Ga4GeSb2Se (I-4, no. 82), temperature: 600, bands: hse06, carriers: electrons, doping: 19; AMSET without the carriers' screening of phonons (r2SCAN's bands fitted to HSE06's, with spin-orbit coupling); fraction of electron scattering due to polar phonons in the pure crystal at 600 K: 84 %; inverse electron lifetime due to polar phonons in the impurity-free crystal at 600 K: 15.7 per ps; AMSET thermopower at n = 10¹⁹ cm⁻³ and T = 600 K: -225 μV/K
LiGa(PO4)F (P-1, no. 2); r2SCAN meta-GGA; V_zz at the F nucleus: 9.92 ×10²¹ V/m²; asymmetry parameter of the electric field gradient at F: 0.71
LaPdSb2 (P4/nmm, no. 129); PBEsol + spin-orbit coupling; superconducting pairing gap: 1.1 meV; relative spread of the superconducting gap: 59 %; London penetration depth λ_L: 89 nm; superconducting coherence length: 29 nm; electronic specific heat coefficient γ including electron-phonon enhancement: 18 mJ/(K² mol of formula units); total DOS at the Fermi level (both spins): 0.77 per eV per atom
YPdCuSi2 (I-4m2, no. 119); r2SCAN meta-GGA; bare intraband plasma frequency ħω_p: 5.53 eV; lowest unscreened intraband plasma energy over electric-field directions: 5.04 eV; lowest plasmon excitation energy: 15.84 eV; plasmonic figure of merit −ε′/ε″ at 633 nm: 0.15; solar absorptance of an opaque sample: 44 %; luminous transmittance of a 10 nm thick film: 37 %
Li2ZnSiO4 (Pmn21, no. 31); r2SCAN meta-GGA; vibrational Helmholtz energy A_vib at 50 K: 85 meV/atom; vibrational Helmholtz energy A_vib at 100 K: 84 meV/atom; vibrational Helmholtz energy A_vib at 200 K: 78 meV/atom; vibrational Helmholtz energy A_vib at 298 K: 66 meV/atom; vibrational Helmholtz energy A_vib at 600 K: -2 meV/atom; vibrational Helmholtz energy A_vib at 1000 K: -145 meV/atom
V5Mn2Zn3 (Pmmm, no. 47); r2SCAN meta-GGA; net magnetic moment μ: 0.00 μB per atom
Zr2Pd9In (P4/mmm, no. 123); r2SCAN meta-GGA; formation energy from the elements: -0.76 eV atom⁻¹
La(H2PO2)3 (P-1), at 300 K; r2SCAN meta-GGA; lattice thermal conductivity: 1.4 W/m-K; monoisotopic lattice thermal conductivity: 1.4 W/m-K; lattice thermal conductivity at a grain size of 100 nm: 1.2 W/m-K; lattice thermal diffusivity: 0.80 mm²/s; isochoric heat capacity per unit volume: 1.77 MJ/(m³ K)
half-Heusler TiCoSb; r2SCAN meta-GGA; formation energy from the elements: -0.66 eV atom⁻¹
KLiMgCl4 (P21/m, no. 11); r2SCAN+rVV10; distance to the convex hull: 99 meV/atom; cohesive energy: 3.52 eV atom⁻¹; density ρ: 2.05 g cm⁻³
KCeP4O12 (P21, no. 4); r2SCAN+U shifted to the HSE06 gap; absorption threshold for vertical transitions at α = 1 μm⁻¹: 6.84 eV; theoretical absorption edge offset above E_g: 1.97 eV; absorption threshold for vertical transitions at α = 10 μm⁻¹: 10.05 eV; direct-transition absorption coefficient α(589 nm): 0.00 per μm; limiting efficiency of a 0.5-micrometre-thick solar cell based on the direct absorption spectrum: 0.0 %
Y2VPt3 (R-3m, no. 166); PET-OMat-S (machine-learned potential); frequency of the lowest Γ-point optical mode (negative values denote imaginary frequencies): 66.61 1/cm
ZrTi3Sb2P2 (P3m1, no. 156); r2SCAN meta-GGA; phonon energy ħω below which 50% of the resistivity ρ(77 K) arises: 22 meV
WNbCu3Al3 (P4mm, no. 99); PET-OMAD-S (machine-learned potential); frequency of the lowest Γ-point optical mode (negative values denote imaginary frequencies): 99.93 1/cm
BaAu2SiSe3S (P1, no. 1); r2SCAN+rVV10; 45 component of the elastic stiffness tensor in Voigt notation: -0.7 GPa; 46 component of the elastic stiffness tensor in Voigt notation: 0.6 GPa; 56 component of the elastic stiffness tensor in Voigt notation: -3.0 GPa
Sc2Co3Si (P63/mmc, no. 194); r2SCAN, for the best-conducting or the mean polarisation (remark: above a zero of ε1 at 1.02 eV that is too damped to count); E_pl of the lowest plasmon mode (best-conducting or average polarization): 16.48 eV
Li6SbAs (I41/amd); HSE06 hybrid DFT; theoretical band gap E_g: 1.40 eV
Zr9Mo4Pd (P63/mmc, no. 194); r2SCAN meta-GGA; theoretical band gap E_g: 0.00 eV
CuCrHfS4 (Cm, no. 8), at 300 K; r2SCAN meta-GGA; lattice contribution to the thermal conductivity parallel to a: 2.7 W/m-K; lattice thermal conductivity along [010]: 5.8 W/m-K; c-axis phonon thermal conductivity k_ph: 4.2 W/m-K
Mg2CdZnS4 (I-42m); HSE06 hybrid DFT; theoretical E_g^dir: 3.443 eV; reciprocal of the direction-averaged inverse hole effective mass: 0.529 mₑ; G_VRH: 22.97 GPa; E_VRH: 61.42 GPa; c11: 81.69 GPa; c12: 54.67 GPa
MgZn3O4 (Cm), N on O's site, site 2a at 0.31 0 0.3; r2SCAN with HSE06 band edges; number of unpaired electrons (q = +1): 2; number of unpaired electrons (q = 0): 1; number of unpaired electrons (q = -1): 0.00
MgGeO3 ilmenite; Kwant, on bands from HSE06 with spin-orbit coupling (remark: or more, for an indirect gap, without phonons); zero-bias specific tunnel resistance: 5 log₁₀ of Ω cm²
Sr2CaGaN3 (P4/mmm, no. 123), +5.4% shear strain between [110] and [001]; DFT-LDA (remark: without LO-TO splitting); highest phonon wavenumber at q = 0 (without LO–TO splitting): 824 1/cm
Sc6Ir5Al (Immm); r2SCAN meta-GGA; spectral position of the reflectivity minimum: 430 nm; reflectance at the dip: 32 %